Calculations on triclinic C24H24Cl2CuN8O10 (space group P-1, triclinic) with r2SCAN+rVV10 yield a magnetic moment of 0.01 Bohr magnetons per atom.
Calculations on monoclinic Co3PtNi2 (space group P2/m, monoclinic) with PBEsol yield a magnetic moment of 1.13 Bohr magnetons per atom.
Calculations on rhombohedral Ta4C2N (space group R-3m, rhombohedral) with r2SCAN yield a magnetic moment of 0.00 Bohr magnetons per atom.
Calculations on cubic Sc3MgN (space group Pm-3m, cubic) with r2SCAN yield a magnetic moment of 0.00 Bohr magnetons per atom.
Calculations on C16H24CoN6O12 (space group P-1) with r2SCAN+rVV10 yield a magnetic moment of 0.05 Bohr magnetons per atom.
With r2SCAN+U, we obtain for CeAc(BO3)2 (space group C2/c) a magnetic moment of 0.10 Bohr magnetons per atom.
Calculations on Fe3Co4Ga (space group P4/mmm) with r2SCAN yield a magnetic moment of 1.87 Bohr magnetons per atom.
Calculations on a (110) film of Fe4Ge (about 9 Å thick, with Co for the outermost Fe) with PBEsol yield a magnetic moment of 1.64 Bohr magnetons per atom.
Calculations on tetragonal Ta5Mn4Co (space group P4/mmm, tetragonal) with r2SCAN yield a magnetic moment of 0.17 Bohr magnetons per atom.
With r2SCAN, we obtain for tetragonal PrAgAl3 (space group I4mm, tetragonal) (+0.75% biaxial strain in the (100) plane) a magnetic moment of 0.48 Bohr magnetons per atom.
Calculations on tetragonal TiAgAu2 (space group P4/mmm, tetragonal) with r2SCAN yield a magnetic moment of 0.25 Bohr magnetons per atom.
Calculations on monoclinic Rb2ScNpSe4 (space group P2/m, monoclinic) with r2SCAN+rVV10 yield a magnetic moment of 0.00 Bohr magnetons per atom.
Calculations on monoclinic LaCuAl3 (space group C2/m, monoclinic) with r2SCAN yield a magnetic moment of 0.00 Bohr magnetons per atom.
Calculations on monoclinic La2Sc3O7 (space group C2/m, monoclinic) with r2SCAN yield a magnetic moment of 0.00 Bohr magnetons per atom.
With BEEF-vdW, we obtain for La2NiPtO6 (space group P21/c) (spins alternating (001) planes) a magnetic moment of 0.00 Bohr magnetons per atom.
With r2SCAN, we obtain for KIn4 (space group I4/mmm) a magnetic moment of 0.00 Bohr magnetons per atom.